- TaCo3Al2 (P4/mmm, no. 123): r²SCAN volume of the conventional unit cell (6 atoms) 72.65 Å³
- Au4Ga3P3 (P3m1, no. 156): r²SCAN unit cell volume 188.3 Å³, number of atoms in the cell 10, volume per atom 18.83 Å³
- MoTe2 (P6_3mc, no. 186): r²SCAN+rVV10 volume of the unit cell (Z = 4) 312.9 Å³, volume per atom 26.08 Å³
- TaNbMoMn (P4mm, no. 99): r²SCAN volume of the unit cell 61.95 Å³, number of formula units Z 1
- BaAgHgF6 (P1): r²SCAN cell volume V (Z = 1) 160.7 Å³, volume per atom 17.86 Å³
- Sc2PtPd (Fm-3m): SCAN unit cell volume (16 atoms) 279.1 Å³
- Zr4TcB2As (P4/mbm, no. 127): r²SCAN volume of the conventional unit cell 259.7 Å³, number of atoms in the cell 16
- YO(OH) (P21/m): PBE unit cell volume 90.16 Å³, number of formula units Z 2, volume per atom 11.27 Å³
- Hf3Si (Pm-3n, no. 223): r²SCAN cell volume V 154.4 Å³, number of atoms in the cell 8, volume per atom 19.30 Å³
- BiSb3 (R-3m, no. 166): HISS volume of the conventional unit cell (hexagonal axes) 788.9 Å³, number of atoms in the cell 24, volume per atom 32.87 Å³
- CdZnSeTe (P3m1, no. 156): PBEsol cell volume V 112.3 Å³, number of atoms in the cell 4, volume per atom 28.07 Å³
- Hf2TiSe6 (P-31m, no. 162): rev-vdW-DF2 volume of the conventional unit cell 213.6 Å³, number of formula units Z 1, volume per atom 23.73 Å³
- InSbSiSe5 (P2_1/c, no. 14): r²SCAN+rVV10 unit cell volume (Z = 4) 931.5 Å³
- Hf3Cr2C2N3 (R3m, no. 160): PBEsol unit cell volume (hexagonal axes) 314.5 Å³, number of atoms in the cell 30
- w-BAs: GFN1-xTB (tight binding) unit cell volume 52.26 Å³, number of atoms in the cell 4, volume per atom 13.06 Å³
- LaTaN2O (P4mm, no. 99): HSE06 cell volume V (Z = 1) 67.67 Å³, volume per atom 13.53 Å³
- ZrAg4 (I4/m, no. 87): r²SCAN cell volume V (10 atoms) 179.7 Å³
- MgZn5S2Te4 (P3m1, no. 156): HSE06 cell volume V 318.7 Å³, number of formula units Z 1
- Ruddlesden–Popper Sr3V2O7: r²SCAN+U unit cell volume 302.4 Å³, number of atoms in the cell 24
- SnWO4 (Pnna, no. 52): r²SCAN unit cell volume 330.7 Å³, number of formula units Z 4, volume per atom 13.78 Å³
- tetragonal BaTiO3: PBEsol volume of the unit cell (Z = 1) 63.28 Å³, volume per atom 12.66 Å³
- filled skutterudite CaFe4As12: r²SCAN volume of the conventional unit cell (Z = 2) 574.6 Å³
- Ag2Zn2AlGaSe6 (P1): PBEsol cell volume V 283.1 Å³, number of atoms in the cell 12, volume per atom 23.59 Å³
- BaPt2Bi2 (I4/mmm, no. 139): PBEsol volume of the conventional unit cell (10 atoms) 268.5 Å³, volume per atom 26.85 Å³
- InBPSb (P3m1, no. 156): r²SCAN conventional cell volume (4 atoms) 87.42 Å³, volume per atom 21.86 Å³
- CrTi2O4 (Fd-3m, no. 227): r²SCAN conventional cell volume 627.2 Å³, number of atoms in the cell 56
- Zn5N3 (R-3m, no. 166): r²SCAN+rVV10 unit cell volume (hexagonal axes, 48 atoms) 623.0 Å³
- ZnCd3Se4 (P-43m, no. 215): Stillinger-Weber (force field) unit cell volume (8 atoms) 211.2 Å³, volume per atom 26.40 Å³
- SnGeSeS3 (Pm, no. 6): LDA unit cell volume 127.1 Å³, number of formula units Z 1
- Hf2Nb2CN (Cmmm, no. 65): r²SCAN cell volume V (Z = 2) 178.0 Å³
- Sc2Ir3In2 (Cm, no. 8): PBEsol volume of the unit cell 254.0 Å³, number of formula units Z 2, volume per atom 18.15 Å³
- SbS2 (C2/m, no. 12): rev-vdW-DF2 volume of the conventional unit cell (Z = 4) 301.3 Å³, volume per atom 25.11 Å³